Calculated properties

compound, symmetry, theory, volume of the conventional unit cell (8 atoms) [Å³]
rocksalt ZrC, No. 225, MS2, 103.3